Calculated properties

At the harmonic phonons in HSE06 (as a correction to r²SCAN's) level, Ca4Ta2O9 [P-3c1] shows a ⟨ω_ph⟩ (HSE06) of 346 cm-1, a vibrational zero-point energy (ZPE) with the HSE06 hybrid functional of 64.4 meV/atom, a lowest phonon frequency at cell-doubling wavevectors (HSE06, negative if imaginary) of 34 cm-1, a HSE06 maximum phonon frequency ω_max of 788 cm-1, an rms vibrational amplitude of oxygen along a single axis at 0 K with the HSE06 hybrid functional of 0.0556 Å and an average force constant of oxygen (HSE06) of 206 N/m.